DFT results

Q: What does r2SCAN give for ZrRbAsSe (space group No. 160)?
A: The unit cell volume (hexagonal axes) is 332.3 Å³ and the number of formula units Z is 3.

Q: What does r2SCAN+SOC give for RhCu5 (space group Cmmm)?
A: The unit-cell volume is 142.9 Å³ and the number of formula units Z is 2.

Q: What does PET-OMAD-S (machine-learned potential) give for Mo2TiHfCN3 (space group No. 156)?
A: The unit cell volume is 82.45 Å³ and the number of formula units Z is 1.

Task: estimate the r2SCAN result for Th16CoNi14CuN32 (space group No. 87).
Answer: volume of the unit cell (Z = 2) 1641 Å³ and volume per atom 12.82 Å³

Task: estimate the r2SCAN+D3(BJ)-ATM result for SnH2Br2 (space group No. 15).
Answer: cell volume 931.8 Å³ and number of atoms in the cell 40

Task: estimate the MACE-MPA-0 (machine-learned potential) result for Sc4ZrPd5 (space group P4/mmm).
Answer: cell volume V (10 atoms) 183.3 Å³

Task: estimate the HSE06 result for intermetallic LaZr (space group No. 221).
Answer: volume of the unit cell (Z = 1) 57.55 Å³

Task: estimate the r2SCAN+U result for CuPbO2Cl (space group No. 63).
Answer: conventional cell volume (Z = 4) 356.6 Å³ and volume per atom 17.83 Å³